| compound | symmetry | method | result |
|---|---|---|---|
| CsLiS | P4/nmm | DFT-PBEsol | unit cell volume (Z = 2) 149.6 Å³; volume per atom 24.93 Å³ |
| Be<sub>2</sub>Hg<sub>4</sub>TeSe<sub>5</sub> | Cm | hybrid DFT (HSE06) | unit cell volume 609.9 Å³; number of atoms in the cell 24 |